Compound, Symmetry, Functional, R at λ = 450 nm [%], R at λ = 550 nm [%], R at λ = 633 nm [%], R at λ = 650 nm [%]
Sr2Ni3PdGe4, P-4m2, r2SCAN, 42, 53, 61, 62
YAmN2, R-3m, r2SCAN, 33, 26, 25, 25